Simulation summary

1. AlAsTe (Pnma): HSE06+D3 (remark: relaxed again to a c axis 6% shorter than its try's, with a line 91% as strong at 384 cm⁻¹) wavenumber of the most intense infrared band calculated with HSE06 267 cm-1